PbSb2O6-type calcium metaantimonate, interstitial O ($\mathrm{O_{i}}$), at the allowed chemical potentials that minimize its formation energy; r2SCAN with HSE06 band edges; formation energy with the Fermi level at midgap 3.12 eV
Ta$_4$Pd (space group I4/m); HSE06; lowest optical phonon frequency at Γ (imaginary shown as negative) 119.8 cm^-1
Sn$_5$S$_7$ (space group P-3m1), -1.6% (0001) biaxial strain; rev-vdW-DF2; N(E) within ~0.4 eV of E$_F$ 0.420 states/eV per atom; average in-plane stress (tensile positive) -1.478 GPa
Cd$_3$PbS$_3$Se (space group P4/mmm); HSE06; computed band gap E$_g$ 0.0 eV
Cu$_2$MnGeS$_4$ (space group I-42m); r²SCAN; energy separation to the next valence band of the same spin 0.01 eV
MgSeO3·2H2O (space group P21/c); r²SCAN; vibrational Helmholtz free energy at 50 K 160 meV/atom; vibrational Helmholtz free energy at 100 K 159 meV/atom; vibrational Helmholtz free energy at 200 K 153 meV/atom; vibrational Helmholtz free energy at 298 K 141 meV/atom; vibrational Helmholtz free energy at 600 K 77 meV/atom; vibrational Helmholtz free energy at 1000 K -53 meV/atom
Nb$_4$W$_3$Rh (space group Pmmm); r²SCAN; average volume of niobium atoms by Bader partitioning 14.1 Å3; average volume of tungsten atoms by Bader partitioning 19.2 Å3; average volume of rhodium atoms by Bader partitioning 19.1 Å3
Ag$_5$Li$_3$ (space group P4/mmm), -0.5% (110) biaxial strain; HSE06; N(E) within ~0.2 eV of E$_F$ 0.279 states/eV per atom
SbCl2F (space group P21/c); r²SCAN; ΔE$_f$ -1.5 eV atom⁻¹
MgPt6Zn5 (space group Immm); r²SCAN; bare plasma frequency ω$_{pl}$ 6.94 eV; v$_F$,rms 11.1 ×10⁵ m/s; ρλ 11.7 ×10⁻¹⁶ Ω m²; lowest plasma frequency ω$_p$ 6.14 eV; largest principal plasma frequency 8.25 eV; best-axis ρλ 8.61 ×10⁻¹⁶ Ω m²
BaRh$_2$Zn$_3$ (space group Cmcm); r²SCAN; single-crystal elastic constant C11 106 GPa; single-crystal elastic constant C12 68.6 GPa; single-crystal elastic constant C13 49.3 GPa; single-crystal elastic constant C22 125 GPa; single-crystal elastic constant C23 87.2 GPa; single-crystal elastic constant C33 140 GPa
LaNi$_2$P$_2$ (space group I4/mmm), neutral La monovacancy ($\mathrm{V_{La}}$), lanthanum chemical potential at its upper limit; r²SCAN; formation energy of the unrelaxed defect 4.62 eV; net moment change 0.0 μ_B
PbB2O3F2 (space group P31m); r²SCAN; bulk modulus B$_0$ 74 GPa
CsGa(SeO4)2 (space group P-3); HSE06; computed minimum direct band gap 5.45 eV; computed SOC-corrected band gap 5.30 eV
Ge$_7$Si$_2$C$_3$ (space group Cm), neutral Ge monovacancy ($\mathrm{V_{Ge}}$) (site 1 of 7), relative to the pure elements, supercell of 36 atoms; PBEsol; formation enthalpy 0.7 eV
Co$_{0.45}$Fe$_{0.29}$P$_{0.17}$B$_{0.09}$ metallic glass; r²SCAN (remark: a learned potential made the glass); density 7.56 g cm⁻³
Ti$_2$TaIr (space group P4$_2$/mmc); r²SCAN; spectral width of the indefinite-permittivity range 0.00 eV; mean interband ε″ (800–2500 nm) 47
CaTi4N6 (space group Cmcm); r²SCAN; single-crystal elastic constant C11 507 GPa; single-crystal elastic constant C12 100 GPa; single-crystal elastic constant C13 123 GPa; single-crystal elastic constant C22 437 GPa; single-crystal elastic constant C23 130 GPa; single-crystal elastic constant C33 309 GPa
L12 trinickel aluminide, Nb atom occupying an Al lattice site ($\mathrm{Nb_{Al}}$), substitution level 1/8; PBEsol (remark: doubtful); total magnetic moment per cell 2.88 μ_B
Ni$_4$Rh$_4$Cu (space group I4/mmm); r²SCAN; μ_0M_s 0.75 T; spin polarization at E$_F$ -32 %
BaPd$_2$Sb$_2$ (space group I4/mmm); r2SCAN+rVV10; V/N 25 Å³/atom
ordered Mg$_{0.8}$Cd$_{0.2}$S (space group I-4m2), Cd-on-S antisite defect ($\mathrm{Cd_{S}}$), crystallographic site 4f, (x, y, z) = (0, 0.5, 0.05); HSE06; charge-state transition level (0/-1) referenced to the VBM 3.66 eV; charge-state transition level (0/-1) under the CBM 0.08 eV
MnLa2C4 (space group Ibam); r²SCAN; average net Bader charge per La atom 1.67 e; average net Bader charge per Mn atom 0.90 e; average net Bader charge per C atom -1.06 e
Sc4Co (space group I4/m), -0.5% biaxial strain in the (100) plane; r2SCAN+rVV10; N(E) within ~0.2 eV of E$_F$ 1.094 states/eV per atom
Sr$_2$InTaO$_6$ (space group C2/m), n-type conduction; r2SCAN + SOC; (S²σ/τ)_max at T = 300 K 5.7 ×10¹⁰ W/(m K² s); (S²σ/τ)_max at T = 600 K 11 ×10¹⁰ W/(m K² s); (S²σ/τ)_max at T = 900 K 16 ×10¹⁰ W/(m K² s)
La$_2$PdO$_2$ (space group I4/mmm); r2SCAN shifted to the HSE06 gap; RI (long-wavelength limit) 4.05; high-frequency dielectric constant 16.4; real part of the complex refractive index at 589 nm 2.47; zero-frequency electronic birefringence Δn(0) 1.514; birefringence at 589 nm 2.035; energy at which direct absorption first reaches 1 per micrometre 0.47 eV
Ba$_8$FeNb$_6$O$_{24}$ (space group C2/m); r2SCAN+U; O 2p orbital occupancy per atom 5.0; O 2p-band center vs. VBM (occupied states) -3.54 eV
P4/nmm Bi2OS2(001) on I-42d CuInSe2(110); r2SCAN+rVV10 with HSE06 band edges; valence band discontinuity ΔE$_v$ (positive if higher in the film) -0.515 eV; conduction band discontinuity ΔE$_c$ (positive if higher in the film) -0.317 eV
TiMoAlC (space group P6$_3$mc), (11-20) face, 6.0 Å thin film; PET-OMAD-S (machine-learned potential); specific surface energy 2.7 J m⁻²
SrLaY$_2$Co (space group P4/mmm); r²SCAN; computed band gap E$_g$ 0.0 eV
RhPt3B2 (space group Pm); r²SCAN; single-crystal elastic constant C44 32.1 GPa; single-crystal elastic constant C55 69.5 GPa; single-crystal elastic constant C66 89.8 GPa; single-crystal elastic constant C15 -0.7 GPa; single-crystal elastic constant C25 -5.5 GPa; single-crystal elastic constant C35 2.9 GPa
Sc$_2$Ni$_9$In (space group R-3m); r²SCAN; Sc 3d partial density of states at the Fermi level per eV per Sc atom 0.34; Ni 3d partial density of states at the Fermi level per eV per Ni atom 0.84; In 5s partial density of states at the Fermi level per eV per In atom 0.086; In 5p partial density of states at the Fermi level per eV per In atom 0.34